Computed values

Crystal; Symmetry; Method; Remark; Result; expt.
CaMn3N3; P21/m; r²SCAN; -; "log-log slope of magnetic moment versus volume 0.80; bulk modulus 101 GPa"; -
hexagonal Sn3La5; P63/mcm; r²SCAN; -; "log-log slope of magnetic moment versus volume 0.31; bulk modulus 46.9 GPa"; -
tetragonal Zn2NiTi2; P4/nmm; r²SCAN; -; "log-log slope of magnetic moment versus volume 1.07; bulk modulus 129 GPa"; -
cubic Al2CoTa3N; Fd-3m; r²SCAN; -; "log-log slope of magnetic moment versus volume 5.65; bulk modulus 226 GPa"; -
hexagonal Sn3Tb5Li; P63/mcm; r²SCAN; 4f moments left out; "log-log slope of magnetic moment versus volume 0.48; bulk modulus 61.0 GPa"; -
tetragonal Pd8Ir; I4/mmm; r²SCAN; -; "log-log slope of magnetic moment versus volume 1.70; bulk modulus 193 GPa"; -
A15 Nb3Sn; Pm-3n; r²SCAN; -; "log-log slope of magnetic moment versus volume -1.26; bulk modulus 170 GPa"; bulk modulus 165 GPa (A15, 35 K, adiabatic)
trigonal V2CrSe4S2; P3m1; r2SCAN+rVV10; -; "log-log slope of magnetic moment versus volume 0.40; bulk modulus 31.6 GPa"; -
tetragonal Sr5Ge2Sb; I4/mcm; r²SCAN; -; "log-log slope of magnetic moment versus volume -0.07; bulk modulus 34.2 GPa"; -
tetragonal Ru3MnV4; P4/mmm; r²SCAN; -; "log-log slope of magnetic moment versus volume 3.80; bulk modulus 184 GPa"; -
Nb3V; Fm-3m; r²SCAN; -; "log-log slope of magnetic moment versus volume 2.77; bulk modulus 155 GPa"; -
Ba2CaCuGa2F14; C2/c; r²SCAN; -; "log-log slope of magnetic moment versus volume 0.13; bulk modulus 62.0 GPa"; -
orthorhombic VTi2O5; Cmcm; r2SCAN+U; -; "log-log slope of magnetic moment versus volume 0.23; bulk modulus 190 GPa"; -
TiFe5; Cmmm; r²SCAN; -; log-log slope of magnetic moment versus volume 1.01; -
La2BiNiO6; P21/c; r2SCAN+U; -; "log-log slope of magnetic moment versus volume 0.49; bulk modulus 142 GPa"; -
Fe2IrPt; I4/mmm; r²SCAN; -; "log-log slope of magnetic moment versus volume 0.54; bulk modulus 233 GPa"; -